12R-lead(II) iodide
functional: HSE06+D3
cell volume V (hexagonal axes, Z = 6): 727.4 Å³

mercury chromium oxide (HgCrO<sub>3</sub>) [P4/mbm]
functional: PBE+U
cell volume (10 atoms): 115.9 Å³
volume per atom: 11.59 Å³

Nb2Ru3Ir3 [Pmmm]
functional: r²SCAN
unit-cell volume (8 atoms): 117.2 Å³
volume per atom: 14.65 Å³

lead cadmium iodide (Pb<sub>2</sub>CdI<sub>6</sub>) [P3m1]
functional: SevenNet-l3i5+D3(BJ) (machine-learned potential)
unit-cell volume (9 atoms): 355.0 Å³